Simulation summary

Compound & Symmetry & Method & Remark & Result \\
\hline
In2MnCdF6 & Fm-3m & OFR2 & not the ground state & magnetic moment 5.0 μB per formula unit \\
MgMn2Ga & I4/mmm & r2SCAN & - & total spin moment per formula unit 0.00 μB \\
HgZn2F6 & P-31m & r2SCAN & - & total spin moment 0.00 μB per formula unit \\
Li$_{3}$Mn$_{2}$CrO$_{6}$ & No. 12 & r2SCAN+U & - & magnetic moment 0.00 μB/formula unit \\
cubic SrNbO$_{3}$ & - & r2SCAN & - & total magnetic moment per formula unit 0.00 μB \\
SrMgCd$_{2}$O$_{4}$ & No. 31 & r2SCAN & - & total spin moment 0.00 μB/formula unit \\
Ni$_{5}$B$_{3}$ & No. 12 & r2SCAN & - & net magnetic moment per f.u. 0.00 μ_B \\
Fe$_{9}$O$_{14}$ & No. 14 & r2SCAN+U & - & total magnetic moment 0.00 μB per formula unit \\
RbScTe$_{2}$ & No. 166 & HSE06 & - & net magnetic moment per f.u. 0.00 μ_B \\
Cr$_{4}$N$_{3}$ & No. 139 & PBEsol & doubtful; another spin order may be lower & magnetic moment 1.54 μB per formula unit \\
Li$_{2}$RhH$_{3}$ & No. 71 & r2SCAN & - & total magnetic moment 0.00 μB per formula unit \\
CaTm2O4 & Pnma & HSE06 & 4f moments left out & total spin moment per formula unit 0.00 μB \\
KSnH3 & R3m & r2SCAN & - & magnetic moment 0.00 μB/formula unit \\
Cs$_{2}$ReI$_{4}$Br$_{2}$ & No. 12 & r2SCAN+rVV10 & - & net magnetic moment 0.00 μB/formula unit \\
TaNb3S8 & P-6m2 & vdW-DF-cx & - & total magnetic moment 0.00 μB per formula unit \\
CrOCl & No. 59 & BLYP & it relaxed far from the starting structure; in its own antiferromagnetic order & total spin moment 0.00 μB/formula unit \\